Calculated properties

Calculations on C6H4AgN3O3 (#2) with r2SCAN+rVV10 yield an elastic modulus c11 of 49.4 GPa, an elastic modulus c12 of 19.9 GPa, an elastic modulus c13 of 28.1 GPa, an elastic modulus c22 of 56.1 GPa, an elastic modulus c23 of 28.0 GPa and an elastic modulus c33 of 44.6 GPa.
With r²SCAN, we obtain for CsRbPdF4 (#47) a formation energy per atom of -2.4 eV per atom.